Calculated properties

SnCuV2 (P4/mmm, #123) | r²SCAN | optical reflectivity R at 450 nm: 53 % | optical reflectivity R at 550 nm: 52 % | optical reflectivity R at 633 nm: 52 % | optical reflectivity R at 650 nm: 51 %
CoMnY2 (Amm2, #38) | r2SCAN + spin-orbit coupling | mL(Co) with spins along the a direction: 0.053 μB | orbital moment μL of Co for b-axis magnetisation: 0.055 μB
β-SrCN2 (R-3m, #166) | r²SCAN | main component Vzz of the EFG tensor at Sr: 5.94 ×10²¹ V/m² | EFG asymmetry parameter η at the Sr site: 0.00 | unsigned quadrupole coupling constant (QCC) of Sr: 43.8 MHz | maximum strontium nuclear quadrupole resonance (NQR) frequency: 7.30 MHz | main component Vzz of the EFG tensor at C: -4.19 ×10²¹ V/m² | EFG asymmetry parameter η at the C site: 0.00
Al3BAs3Sb (P3m1, #156), keeping the Al3BP3Sb lattice | OFR2 | density of states within about 0.2 eV of the Fermi energy: 0.124 states/eV per atom